Simulation summary

| crystal | space group | method | interband ε2 (3 eV) | interband ε2 (5 eV) |
|---|---|---|---|---|
| SrMgIn3 | I-4m2 | r²SCAN | 18 | 3.6 |